Computed values

When Cd1 F6 Li1 Pd1 (space group No. 102) is calculated with r2SCAN, the total magnetic moment per atom is 0.11 μB/atom.

We ran r²SCAN+rVV10 on Co1 Cu2 Se3 (space group No. 164) and found that its total magnetic moment per atom is 0.00 μB/atom.

When Cu6 In1 (space group No. 166) is calculated with r2SCAN, the total magnetic moment per atom is 0.00 μB/atom.

When Mn1 Rb1 S3 U1 (space group No. 63) is calculated with r²SCAN+rVV10, the total magnetic moment per atom is 0.33 μB/atom.

When Cu2RuS3 (space group P1) is calculated with r²SCAN+rVV10, the total magnetic moment per atom is 0.00 μB/atom.

We ran r2SCAN on Au2 Mn1 Zr1 (space group No. 194) and found that its total magnetic moment per atom is 0.00 μB/atom.

When B3 BeSe is calculated with HSE06+D3, the total magnetic moment per atom is 0.00 μB/atom.

We ran r2SCAN on Mn3 Ni12 Ta1 (space group No. 123) and found that its total magnetic moment per atom is 1.02 μB/atom.